Calculated properties

DFT-r2SCAN gives Ti6BBi2 (P-62m) a titanium 3d density of states at the Fermi energy per eV per titanium atom of 0.44, a boron 2p density of states at the Fermi energy per eV per boron atom of 0.049, a bismuth 6s density of states at the Fermi energy per eV per bismuth atom of 0.003 and a bismuth 6p density of states at the Fermi energy per eV per bismuth atom of 0.096. DFT-r2SCAN gives orthorhombic V12MoGe3 (No. 47) a vanadium 3d density of states at the Fermi energy per eV per vanadium atom of 1.11, a molybdenum 4d density of states at the Fermi energy per eV per molybdenum atom of 0.25, a germanium 4s density of states at the Fermi energy per eV per germanium atom of 0.016 and a germanium 4p density of states at the Fermi energy per eV per germanium atom of 0.11. DFT-r2SCAN predicts that Ta2Ni9Cu (P4/mmm) has a tantalum 5d density of states at the Fermi energy per eV per tantalum atom of 0.18, a nickel 3d density of states at the Fermi energy per eV per nickel atom of 0.45 and a copper 3d density of states at the Fermi energy per eV per copper atom of 0.29. r²SCAN+rVV10 predicts that monoclinic SrAu2Bi3 (No. 12) has a strontium 4d density of states at the Fermi energy per eV per strontium atom of 0.55, a gold 5d density of states at the Fermi energy per eV per gold atom of 0.12, a bismuth 6s density of states at the Fermi energy per eV per bismuth atom of 0.038 and a bismuth 6p density of states at the Fermi energy per eV per bismuth atom of 0.72.